r2SCAN run on SnGePbSi₅ (Cm) finished: volume of the conventional unit cell (Z = 2) = 387.1 Å³, volume per atom = 24.19 Å³